First-principles data

DFT-r2SCAN predicts that the (0001) surface of Y6WO12 [R-3] (ending in 3 O over 3 O and 3 Y) has a filled surface states above valence top of 0.19 eV and a tensile surface stress averaged over directions of 2.1 N/m.
DFT-r2SCAN predicts that the (100) surface of TiSnO4 [Cmmm] (outermost layer O, subsurface TiSnO2) has a filled surface states above valence top of 0.44 eV and a tensile surface stress averaged over directions of 1.0 N/m.
r2SCAN+rVV10 gives the (101) surface of BiAuCl6 [P-1] (outermost layer Cl, subsurface Cl and 4 Cl) a filled surface states above valence top of 0.11 eV and a tensile surface stress averaged over directions of 0.1 N/m.
DFT-r2SCAN gives the (101) surface of Rb2Co3S4 [Ibam] (outermost layer S, subsurface S) a filled surface states above valence top of 0.20 eV and a tensile surface stress averaged over directions of 0.3 N/m.
DFT-r2SCAN predicts that the (001) surface of Ba3Al4O9 [P-1] (outermost layer AlO, subsurface 2 O) has a filled surface states above valence top of 0.57 eV, an empty surface states below conduction bottom of 0.21 eV and a tensile surface stress averaged over directions of 0.5 N/m.
r2SCAN+rVV10 predicts that the (100) surface of Ba2LaInTe5 [Cmc21] (ending in half a plane of Ba2LaInTe5 over Ba2LaInTe5) has a filled surface states above valence top of 0.16 eV and a tensile surface stress averaged over directions of 0.3 N/m.
r2SCAN+rVV10 gives the (10-2) surface of Rb3SmP2S8 [P21] (outermost layer Rb, subsurface 2 S, S (out of PS2), Rb, PS (out of PS2) and P) (remark: 4f levels left out) a filled surface states above valence top of 0.16 eV and a tensile surface stress averaged over directions of 0.1 N/m.
r2SCAN+rVV10 predicts that the (102) surface of TlCdBr3 [Pnma] (outermost layer Tl, subsurface Br) has a filled surface states above valence top of 0.16 eV, an empty surface states below conduction bottom of 0.29 eV and a tensile surface stress averaged over directions of 0.2 N/m.